DFT results

DFT-r2SCAN predicts that Sc$_3$Rh$_5$B$_2$ in P4/mbm has an electron-phonon interaction constant λ$_{el}$-ph of 0.23, a percentage of the electron-phonon coupling constant λ from the three lowest branches of 13 %, a superconducting critical temperature T$_c$ of 0.00 K, an anisotropic superconducting transition temperature of 0.00 K, a phonon-enhanced Sommerfeld coefficient of 11 mJ/(K² mol of formula units) and a DOS at E$_F$ summed over both spin channels of 0.37 per eV per atom. DFT-r2SCAN gives CaAl$_2$As$_2$O$_7$ in R32 (remark: signs depend on the cell's orientation) an electronic part of the linear electro-optic coefficient r$_{11}$ of -0.70 pm/V and an electronic part of the linear electro-optic coefficient r$_{41}$ of 0.00 pm/V. DFT-r2SCAN predicts that the 119Sn Mössbauer spectrum of Zr4CuSnC2 in P-6m2 has a Sn Mössbauer isomer shift with respect to CaSnO$_3$ or SnO$_2$ of 2.07 mm/s, a Sn Mössbauer ΔE$_Q$ of 2.57 mm/s, a V$_{zz}$ at the Sn nucleus of -31.0 ×10²¹ V/m² and an electric field gradient asymmetry η at the tin nucleus of 0.00. DFT-r2SCAN predicts that MgAgAs-type YAuPb has a 6p-projected electron count per Pb site in the occupied bands of 3.1 and an occupied Pb 6p band center relative to the Fermi level of -2.66 eV. DFT-r2SCAN predicts that La$_3$Pt$_2$ZnIn$_3$ in P$\bar{6}$2m has a real permittivity ε′ at 633 nm of -6.6 and an optical dielectric constant (imaginary part, 633 nm) of 18. r²SCAN with HSE06 band edges gives the point defect Si$_\text{Ga}$ in ordered Ga$_{0.75}$Al$_{0.25}$P in P$\bar{4}$3m (remark: further charges may be stable) a (1+/0) charge transition level above the VBM of 2.25 eV and a (1+/0) charge transition level below the CBM of 0.04 eV. DFT-r2SCAN gives the LaNiSn$_2$(131) surface in Cmcm (outermost layer Ni, subsurface Sn) a mean in-plane tensile surface stress of 0.6 N/m. r²SCAN+rVV10 with HSE06 band edges gives P6$_3$/mmc Hf$_2$S(0001) on a P2$_1$/c As$_2$Se$_3$(010) substrate (remark: this method failed a lab check: a barrier's change between two metals on one substrate) an n-type Schottky barrier height of 1.48 eV and a p-type Schottky barrier height of 0.48 eV.